Simulation summary

Q: What does GGA-PBEsol give for trigonal GaInY$_2$O$_6$ (space group P$\bar{3}$m1)?
A: The unit cell volume is 139.7 Å³ and the number of formula units Z is 1.

Task: estimate the revPBE+D3 result for Sb2O5 (space group C2/c).
Answer: unit cell volume (Z = 4) 328.7 Å³